First-principles data

Cd2Zn2SeS3 in Fmm2, no. 42 by GGA-PBE → unit cell volume 762.6 Å³, number of atoms in the cell 32, volume per atom 23.83 Å³
Co2Pd4Ni5 in C2/m, no. 12 by HSE06 (remark: doubtful: the cells may be in different spin or electronic states, so their differences needn't come from the stated change) → unit cell volume 291.4 Å³, number of atoms in the cell 22
CsYCdBr6 in P312, no. 149 by optB86b-vdW (remark: doubtful: it relaxed to a cell whose proportions differ from the given one's by over 8%) → unit cell volume (9 atoms) 348.1 Å³
NbN in P-62m, no. 189 by PET-OMat-S (machine-learned potential) → unit cell volume 70.50 Å³, number of atoms in the cell 6
Sc2Zr3C4 in C2/m, no. 12 by PET-OMat-S (machine-learned potential) → unit cell volume (18 atoms) 262.3 Å³
HfSi in Cmmm, no. 65 by WC → unit cell volume 68.67 Å³, number of formula units Z 2
LuAlB4 in Cmmm, no. 65 by SevenNet-l3i5 (machine-learned potential) → unit cell volume (24 atoms) 237.0 Å³
Ge2InSbTe5 in P3m1, no. 156 by LDA → unit cell volume 254.7 Å³, number of formula units Z 1